Calculated properties

- TaSn (P63/mmc): PBE unit cell volume (8 atoms) 216.4 Å³, volume per atom 27.05 Å³
- Mo1 Ni3 (R-3m): HSEsol unit cell volume (hexagonal axes, 12 atoms) 142.6 Å³
- Cs3MoO4 (P-1): r2SCAN+U unit cell volume (Z = 2) 362.9 Å³
- I6 K1 Pa1 Tl1 (P-31c): r2SCAN+rVV10 unit cell volume 851.8 Å³, number of atoms in the cell 18, volume per atom 47.32 Å³
- Ca4PtO6 (R-3c): r²SCAN unit cell volume (hexagonal axes, Z = 6) 842.8 Å³
- cubic hafnia (Fm-3m): LDA unit cell volume 124.9 Å³, number of formula units Z 4
- Ge1 O8 Sn3 (Cmmm): PBEsol unit cell volume 275.0 Å³, number of formula units Z 2, volume per atom 11.46 Å³
- C1 Hf1 N2 Nb2 (P-3m1): PET-OMat-S (machine-learned potential) unit cell volume 68.89 Å³, number of atoms in the cell 6